Calculated properties

Formula  Symmetry  System  Functional  Remark  Result
CaPtGa3  #107  -  r²SCAN  -  width of hyperbolic range 0.00 eV; mean interband ε2 from 800 to 2500 nm 31
Sc4RuAl  #216  -  r²SCAN  -  reflectance (450 nm) 56 %; reflectance (550 nm) 57 %; reflectance (633 nm) 54 %; reflectance (650 nm) 53 %
Sc3Cu4Si4  #71  -  r²SCAN  -  highest mode slope 4.2 cm-1/GPa; highest mode Gruneisen parameter 1.32; least Gruneisen parameter of modes from 50 cm-1 1.3; bulk modulus 128 GPa
cubic Ba3SnO(111) on an InSe(0001) [P6_3/mmc] substrate  -  -  r2SCAN+rVV10  -  shortest distance across 2.59 Å; interface dipole -2.24 eV
Lu2BiO2  I4/mmm  -  HSEsol  -  volume 18.6 Å³/atom
Ag3VO4  C2/c  -  PBE+D3  -  formation energy -1.07 eV/atom
orthorhombic ZnSnN2  Pna21  -  r²SCAN  -  electron Frohlich coupling 0.198; electron polaron binding 15 meV; electron polaron mass 0.079 m_e; hole Frohlich coupling 0.845; hole polaron binding 63 meV; hole polaron mass 1.6 m_e
CrRu2MoN4  #156  -  r²SCAN  -  volume 9.6 Å³/atom
Cu3VTe3S  #160  valence-band holes  HSE06+SOC  -  highest power factor over relaxation time (with a coefficient of at least 100 microvolt per K, 300 K) 2.4 ×10¹⁰ W/(m K² s); highest power factor over relaxation time (with a coefficient of at least 100 microvolt per K, 600 K) 7.4 ×10¹⁰ W/(m K² s); highest power factor over relaxation time (with a coefficient of at least 100 microvolt per K, 900 K) 29 ×10¹⁰ W/(m K² s)
AgCd2AlS4  #121  -  r2SCAN+rVV10+SOC  -  volume 22.9 Å³/atom
Zr2FePdBi2  #122  conduction electrons  r2SCAN+SOC  The undoped crystal's own electrons and holes change the coefficient by 10 μV/K or more up to 10¹⁸ per cm³ at 600 K and up to 10¹⁹ at 900 K, and the second set's often at heavier doping and lower temperature too. Those values hang on the gap, and on giving electrons and holes the same relaxation time. HSE06 gives these bands a gap of 1.00 eV  highest power factor over relaxation time (300 K) 7.5 ×10¹⁰ W/(m K² s); highest power factor over relaxation time (600 K) 27 ×10¹⁰ W/(m K² s); highest power factor over relaxation time (900 K) 47 ×10¹⁰ W/(m K² s)
C12H12AgCuN3O7  #2  -  r2SCAN+rVV10  -  electron density of states mass 13 m_e; effective density of conduction states at 300 K 1.2e+21 per cm³; distance to the next conduction band of its spin 0.00 eV; distance to the conduction bottom of the other spin 1.07 eV; hole mass 16 m_e; hole density of states mass 5.5 m_e
Ti4InPb  Amm2  1 + 1 superlattice  PBEsol  doubtful: it relaxed to a cell whose proportions differ from the given one's by over 8%  formation energy -0.15 eV/atom
MnFePt2Ni8  C2/m  -  PBEsol  -  bulk modulus 226 GPa
monoclinic InTaO4(110) on a ferroelectric orthorhombic HfO2(110) substrate, coincidence cell 3  -  -  r2SCAN+rVV10  -  work of separation 3.52 J/m²; shortest distance across 1.99 Å; interface dipole 0.845 eV
NiPdGaF6  #15  for T = 300 K  r2SCAN+U  -  lattice thermal conductivity within one 100 nm grain (a) 3.0 W/(m K); lattice thermal conductivity within one 100 nm grain (b) 3.2 W/(m K); lattice thermal conductivity within one 100 nm grain (c) 1.2 W/(m K)
CsCl-type HoMg(100)/tetragonal BaO2(001) contact  -  -  r2SCAN+rVV10 with HSE06 band edges  this method failed a lab check: a barrier's change between two metals on one substrate; 4f levels left out  electron barrier -0.50 eV; hole barrier 4.36 eV
Rb2PbMnCl6  Fm-3m  -  r2SCAN+U+rVV10  -  calculated least direct gap 3.54 eV; calculated band gap with spin-orbit coupling 3.01 eV
SnZrTi2O8  #89  -  r²SCAN  -  onset of strong absorption (10 per μm) 3.898 eV; reflectance at 589 nm 19.06 %; refractive index at 589 nm 2.548; extinction coefficient at 589 nm 0.061; refractive index at 193 nm 2.685; extinction coefficient at 193 nm 1.694
ZrGeO4  Cmmm  -  r²SCAN  -  calculated smallest direct gap 1.946 eV
TiSi2(001) [Fddd]/tetragonal BaMoO4(001) contact  -  -  r2SCAN+rVV10 with HSE06 band edges  this method failed a lab check: a barrier's change between two metals on one substrate  electron barrier 0.71 eV; hole barrier 4.82 eV
Lu2Co3Al  R-3m  -  PBEsol+DMFT at 600 K with a fixed double counting, paramagnetic  -  paramagnet's gap by DMFT 0.0 eV; mass enhancement by DMFT 1.74; electronic heat capacity coefficient γ by DMFT, per formula unit 44.2 mJ/(mol K²); instantaneous local moment by DMFT 1.507 μB; lasting local moment by DMFT 0.51 μB
FePS3 (iron thiophosphate)  #12  -  the RPA on the spins' coupling (on r2SCAN+U's orbitals)  -  lead of parallel spins by the RPA -14 meV per magnetic atom
SnSi2N2  Cmc21  (310) surface  r²SCAN  -  surface energy 1.54 J/m2